Calculated properties

In the lab, Bi2O3 (phase not stated) shows a band gap of 2.8 eV (n-type).
Task: estimate the r²SCAN result for ε-Bi₂O₃ (-3.6% isotropic strain within the (001) plane).
Answer: computed energy gap 2.32 eV

Q: What does r²SCAN+rVV10 give for monoclinic C₈H₁₈N₂NiS₂ in No. 7?
A: The computed energy gap is 1.80 eV.

Q: What does HSE give for CsYBeTe3 in Cmcm?
A: The computed energy gap is 1.99 eV.

Task: estimate the HSE result for tetragonal GdNpO₄ in No. 123.
Answer: computed energy gap 2.07 eV

Q: What does r²SCAN give for rhombohedral Ca₄IrO₆ in No. 167?
A: The computed energy gap is 0.00 eV.

Task: estimate the DFT-LDA result for orthorhombic CaS₃ in No. 41 (-2.25% isotropic strain within the (001) plane).
Answer: computed energy gap 0.62 eV

Q: What does HSE give for tetragonal LiThAlSi₂ in No. 119?
A: The computed energy gap is 0.00 eV.

Q: What does TASK give for rhombohedral BiTlF₆ in No. 148 (+1.2% isotropic strain within the (101̄0) plane)?
A: The computed energy gap is 3.30 eV.

Q: What does HSE give for tetragonal Ti₄Ag in No. 139?
A: The computed energy gap is 0.00 eV.

Task: estimate the HSE result for elpasolite Rb₂NaErF₆ (remark: 4f levels left out).
Answer: computed energy gap 8.89 eV

Measurements on LaZnPO (P4/nmm) find a band gap of 1.5 eV (approximate).
Task: estimate the HSE result for LaZnPO in P4/nmm.
Answer: computed energy gap 1.33 eV

Q: What does r²SCAN give for Cu3Si in Pmmn?
A: The computed energy gap is 0.00 eV.

Q: What does r²SCAN give for hexagonal Zr₆FeAs₂ in No. 189?
A: The computed energy gap is 0.00 eV.

Task: estimate the HSE result for rhombohedral Zr₆CSb in No. 148.
Answer: computed energy gap 0.00 eV

Task: estimate the HSE result for triclinic C₁₅H₉F₅N₂O₃ in No. 2.
Answer: computed energy gap 3.51 eV

Q: What does r²SCAN give for tetragonal La₂Ag₃InGa₄ in No. 115?
A: The computed energy gap is 0.00 eV.

Q: What does HSE give for trigonal Ti₄Al₂CO in No. 164?
A: The computed energy gap is 0.00 eV.

Q: What does DD-r²SCANH with spin-orbit coupling give for orthorhombic Zn₂InPSe₂ in No. 44?
A: The computed energy gap is 2.06 eV.

Q: What does HSE give for C9H5BrO2 in P21?
A: The computed energy gap is 3.98 eV.

Task: estimate the AM05 result for monoclinic Ag₂SnSbTe₄ in No. 10.
Answer: computed energy gap 0.00 eV

Q: What does HSE give for Rb3NaNp2Te6 in C2/m?
A: The computed energy gap is 1.67 eV.

Task: estimate the HSE result for rhombohedral SrGa₂Sb₂O₇ in No. 155.
Answer: computed energy gap 4.33 eV

Task: estimate the HSE result for triclinic PuSe₂I₂ in No. 2.
Answer: computed energy gap 0.84 eV

Task: estimate the HSE result for trigonal Ca₃YbN₂I₂ in No. 156.
Answer: computed energy gap 1.76 eV

Task: estimate the r²SCAN result for chlorothionite K₂Cu(SO₄)Cl₂.
Answer: computed energy gap 1.46 eV

Task: estimate the GGA-PBEsol result for NbNiSi in Pnma.
Answer: computed energy gap 0.00 eV

Task: estimate the rev-vdW-DF2 result for tetragonal AcIrI in No. 129.
Answer: computed energy gap 0.00 eV

Task: estimate the HSE result for monoclinic CsTlTe in No. 12.
Answer: computed energy gap 1.72 eV

Task: estimate the HSE result for orthorhombic CoF₂ in No. 62.
Answer: computed energy gap 5.12 eV

Task: estimate the r²SCAN result for monoclinic Ca₄In₅Ga₂ in No. 10.
Answer: computed energy gap 0.00 eV

Task: estimate the DD-r²SCANH result for trigonal MgCd₃Zn₂Se₆ in No. 156 (+0.8% isotropic strain within the (112̄0) plane).
Answer: computed energy gap 2.22 eV

Task: estimate the HSE result for tetragonal BaSiAs₂ in No. 122.
Answer: computed energy gap 1.09 eV